DFT results

Calculations on elpasolite Cs₂NaLuCl₆ with PET-MAD-S 1.6+D3(BJ) (machine-learned potential) yield a unit cell volume (40 atoms) of 1172 Å³.

With SevenNet-0 (machine-learned potential), we obtain for Hf₅Al₂C₃ in No. 166 a cell volume (hexagonal axes) of 481.8 Å³, a number of formula units Z of 3 and a volume per atom of 16.06 Å³.

With DFT (r2SCAN), we obtain for CoSn₂ in No. 140 a conventional cell volume of 216.2 Å³ and a number of atoms in the cell of 12.

With DFT-LDA, we obtain for MgZn₂Cd₄O₇ in No. 44 a volume of the unit cell (28 atoms) of 387.4 Å³ and a volume per atom of 13.84 Å³.

With HSEsol, we obtain for CaReF₆ in No. 148 a unit cell volume (hexagonal axes, Z = 3) of 428.8 Å³ and a volume per atom of 17.87 Å³.

With PBE+D3(BJ), we obtain for HfZr3P4I4 in P3m1 a volume of the unit cell of 315.4 Å³, a number of atoms in the cell of 12 and a volume per atom of 26.28 Å³.

With hybrid DFT (HSE06), we obtain for Sc3AlN4 in I4/mmm a volume of the conventional unit cell of 170.2 Å³ and a number of formula units Z of 2.

Calculations on HfTeHI in No. 8 with DFT-LDA yield a cell volume (Z = 2) of 168.5 Å³ and a volume per atom of 21.06 Å³.

Calculations on La₂Si₂O₇ in No. 11 with DFT (r2SCAN) yield a unit-cell volume of 325.8 Å³ and a number of atoms in the cell of 22.

Calculations on Mg₂SnSiAs₄ in No. 82 with PBEsol+D3(BJ) yield a volume of the unit cell of 401.6 Å³, a number of formula units Z of 2 and a volume per atom of 25.10 Å³.

Calculations on Pt₃TeSe₅ in No. 156 with BEEF-vdW yield a volume of the unit cell of 212.3 Å³ and a number of formula units Z of 1.

Calculations on WFeCo₆ in No. 123 with DFT (r2SCAN) (remark: not the ground state; doubtful) yield a unit cell volume (8 atoms) of 89.04 Å³.